First-principles data

HSEsol gives HfAuZn4 (#191) an electronic DOS in a window of about ±0.4 eV centered on the Fermi energy of 0.303 states/eV per atom.

DFT-r2SCAN gives Ba5Hf2N6 (#2) a bulk modulus B of 62 GPa.

DFT-HSE06 predicts that BeCdGe2Bi4 (#82) has an average volume per atom of 31.2 Å^3/atom.

DFT-r2SCAN predicts that Pd3ZnSb8 (#148) has a color coordinate L* of 83, a CIE 1976 a* coordinate of -1, a color parameter b* of -2 and a chroma (C*ab) of 2.

r²SCAN + spin-orbit coupling gives BaAgAuSe2 (#67) (remark: The undoped crystal's own electrons and holes change the coefficient by 10 μV/K or more up to 10¹⁸ per cm³ at 900 K, and the second set's often at heavier doping and lower temperature too. Those values hang on the gap, and on giving electrons and holes the same relaxation time. r2SCAN usually makes a gap too narrow. HSE06 gives these bands a gap of 1.26 eV) an intrinsic thermopower at 600 K with a scattering rate proportional to the density of states of 436 μV/K and an intrinsic thermopower at 900 K with a scattering rate proportional to the density of states of 310 μV/K.

DFT-r2SCAN predicts that La2Pd5Zn4 (#69) has an average volume per atom of 19.0 Å^3/atom.

DFT-r2SCAN predicts that YPdAgIn (#216) has an average volume per atom of 20.1 Å^3/atom.

DFT-r2SCAN gives La3Pd2Ge7 (#10) a shortest Pd–Ge distance of 2.48 Å, a shortest Ge–Ge bond length of 2.59 Å and a shortest La–Ge distance of 3.12 Å.

DFT-r2SCAN predicts that Y2Ag2Zn3 (#12) (remark: metallic, and in good metals electrons carry most of the heat) has a bulk modulus divided by modulus of rigidity of 2.51, a speed of sound (longitudinal) of 4.17 km/s, a transverse speed of sound of 2.13 km/s, an average acoustic velocity of 2.39 km/s, a ΘD of 263 K and a minimum phonon thermal conductivity of 0.64 W/mK.

DFT-r2SCAN gives Sr2Rh2GeSi (#99) (-3% biaxial strain in the (001) plane, other dimensions held) an electronic DOS in a window of about ±0.2 eV centered on the Fermi energy of 0.474 states/eV per atom and a mean in-plane stress (negative in compression) of -5.620 GPa.

r²SCAN+rVV10 gives Cs2NiP2S6 (#14) a 5p-projected electron count per Cs site in the occupied bands of 6.0, a VBM-referenced center of mass of the occupied Cs 5p partial DOS of -7.82 eV, a 3d-projected electron count per Ni site in the occupied bands of 8.5, a VBM-referenced center of mass of the occupied Ni 3d partial DOS of -2.23 eV, a 3p-projected electron count per P site in the occupied bands of 2.9 and a 3p-projected electron count per S site in the occupied bands of 4.7.

DFT-PBEsol predicts that Hg3SnS4 (#221) has an electronic DOS in a window of about ±0.2 eV centered on the Fermi energy of 0.189 states/eV per atom, a shear modulus (VRH average) of 27.63 GPa, an isotropic Young's modulus in the Voigt–Reuss–Hill (VRH) scheme of 74.03 GPa, a C11 of 124.1 GPa, a C12 of 53.39 GPa and a C44 of 23.41 GPa.

DFT-r2SCAN predicts that Hf8Zn2C3N3 (#164) has a formation enthalpy of -1.16 eV per atom.

DFT-r2SCAN predicts that Na2TaVSe4 (#187) has a 5d-projected electron count per Ta site in the occupied bands of 4.0, an occupied Ta 5d band center relative to the Fermi level of -2.83 eV, a 3d-projected electron count per V site in the occupied bands of 3.7, an occupied V 3d band center relative to the Fermi level of -2.19 eV, a 4p-projected electron count per Se site in the occupied bands of 4.7 and an occupied Se 4p band center relative to the Fermi level of -3.84 eV.

DFT-HSE06 gives Rb3Ag2MnCl9 (#164) a maximum absolute local magnetic moment on Mn (atomic-sphere integration) of 4.21 μB.

r²SCAN+rVV10 predicts that CoFeSe2 (#115) has a DOS effective mass md* of the conduction band of 10 m_0, a conduction band effective density of states Nc at 300 K of 8.1e+20 cm^-3, an energy offset of the next same-spin conduction band of 0.00 eV, a mh* of 1.3 m_0, a valence-band density-of-states effective mass of 1.4 m_0 and a valence band effective density of states Nv at 300 K of 4.3e+19 cm^-3.